| compound | space group | method | remark | result |
|---|---|---|---|---|
| CoPdSb₄ | P2/m, no. 10 | DFT (r2SCAN) | - | magnetic moment per atom 0.00 μB per atom |
| Tl4InBrCl4 | R-3m | r2SCAN+rVV10 | - | volume per atom 27.9 Å³/atom |
| alpha-NaAsF₆ | - | DFT (r2SCAN) | without LO-TO splitting | ω_max(Γ) 671 cm^-1 |
| hexagonal HfB₂ | - | DFT (PBE) | - | density of states N(E) averaged over approximately EF ± 0.4 eV 0.091 states/eV per atom |
| LaAc3Fe4O12 | Pmc21 | r2SCAN+U | - | magnetic moment per atom 0.00 μB per atom |
| NaCoF₃ | Pnma, no. 62 | r2SCAN+rVV10 | - | crystallographic density Dx 4.04 g/cm³; signed distance to the hull of all other phases (positive above) -12 meV per atom; cohesive energy of the solid 4.33 eV atom⁻¹ |
| Na₄AgHg₂Cd | P4̄m2, no. 115 | DFT (r2SCAN) | - | crystallographic density Dx 6.51 g/cm³; cohesive energy of the solid 1.29 eV atom⁻¹; DOS at EF 0.41 per eV per atom |
| ordered ThI₀.₅Cl₃.₅ | C2, no. 5 | r2SCAN+rVV10 | - | ΔEf -2.39 eV atom⁻¹ |
| ZrNi₂Si₂ | I4/mmm, no. 139 | DFT (r2SCAN) | - | calculated E_gap 0.00 eV |
| alpha-Rh₂As | - | DFT (r2SCAN) | - | calculated E_gap 0.00 eV |
| LiFeSi | P21/m | r2SCAN+rVV10 | - | volume per atom 13.4 Å³/atom |
| KAuF₄ | I4/mcm, no. 140 | DFT (PBEsol) | without LO-TO splitting | ω_max(Γ) 587 cm^-1 |